r2SCAN predicts that the (011) surface of Sr6Ge5N2 [Pmmn] (ending in Sr over Ge) has a directionally averaged tensile surface stress of 0.2 N/m. r2SCAN+rVV10 gives Sn5Se7 [C2/m, No. 12] a net magnetization of 0.0 μB/atom. r2SCAN predicts that Sn2RuSr [P2_1/m, No. 11] has a mean Sr Bader volume of 20.6 Å^3, a mean Ru Bader volume of 23.7 Å^3 and a mean Sn Bader volume of 29.8 Å^3. r2SCAN gives InRh2Y2 [C2/c, No. 15] a C46 of 1.1 GPa. r2SCAN+rVV10 predicts that Pm-3m Sr3SnO(100) on R-3m Sb2Te3(0001) (remark: this method failed a lab check: work of separation) has a work of separation W_sep of 1.17 J m-2. r2SCAN+U predicts that Cr2PbSeO8 [Cmmm, No. 65] (remark: without scattering by spins) has a lattice thermal conductivity along the a axis at 300 K from the Boltzmann transport equation with r2SCAN+U of 14.77 W/mK, a lattice thermal conductivity along the b axis at 300 K (BTE, r2SCAN+U) of 11.79 W/mK, a c-axis lattice thermal conductivity at 300 K from the Boltzmann transport equation with r2SCAN+U of 17.82 W/mK, a lattice thermal conductivity along the most conductive direction at 300 K (BTE, r2SCAN+U) of 17.82 W/mK and an average lattice thermal conductivity of the isotopically pure crystal at 300 K (BTE, r2SCAN+U) of 14.90 W/mK. r2SCAN+rVV10 predicts that CdV2Cl6 [C2/m, No. 12] (remark: not the ground state) has a maximum local spin moment of 2.619 μB. r2SCAN gives Cu2Sr2Si [C2/c, No. 15] an ε″ (interband, 3 eV) of 7.0 and an ε″ (interband, 5 eV) of 5.3. r2SCAN gives Zr3Pt2NiSi3 [P3m1] a ΘD (elastic) of 379.1 K. r2SCAN predicts that GaAuCaO4 [C2/c, No. 15] has a net magnetization of 0.0 μB/atom. r2SCAN+U+rVV10 predicts that MnTl2BrCl3 [Immm, No. 71] has a calculated smallest direct gap of 3.65 eV and a calculated band gap including spin-orbit coupling of 3.25 eV. LDA gives AlCuCo [P2_1/m, No. 11] a N(E) within ~0.2 eV of EF of 0.983 states/eV per atom, a DOS spin polarization near EF of -58.03 % and a maximum local spin moment of 1.240 μB. r2SCAN gives MoNpNaO6 [P-31c, No. 163] a shortest Mo–O bond length of 1.95 Å, a shortest Np–O bond length of 2.09 Å and a shortest Na–O bond length of 2.46 Å. PET-MAD-S 1.6 (machine-learned potential) predicts that In2S2Te [I4_1md, No. 109] has a softest optical mode frequency at q = 0 (negative if unstable) of 35.86 cm⁻¹, an isotropic average of the lattice thermal conductivity tensor at 300 K of 1.409 W/mK, a phonon thermal conductivity κph in the plane normal to c at 300 K of 1.374 W/mK, a c-axis phonon thermal conductivity κph at T = 300 K of 1.480 W/mK and an isotopically pure lattice thermal conductivity κ_pure at 300 K, averaged over x, y and z of 1.415 W/mK. r2SCAN gives AlCuIrTa [F-43m, No. 216] a mean Ta Bader volume of 13.1 Å^3, a mean Ir Bader volume of 25.8 Å^3, a mean Cu Bader volume of 13.1 Å^3 and a mean Al Bader volume of 6.3 Å^3. r2SCAN predicts that SnAgF6 [P-1, No. 2] has a centroid of the Ag-projected phonon DOS of 147 cm⁻¹, a centroid of the Sn-projected phonon DOS of 212 cm⁻¹ and a centroid of the F-projected phonon DOS of 289 cm⁻¹.